Simulation summary

| Formula | Space group | Theory | Result |
|---|---|---|---|
| alpha-bismuth oxide | No. 14 | AM05 | volume of the unit cell (20 atoms) 331.8 Å³; volume per atom 16.59 Å³ |
| ZnGa$_{2}$SnN$_{4}$ | No. 121 | SCAN+rVV10 | unit cell volume (Z = 2) 197.1 Å³; volume per atom 12.32 Å³ |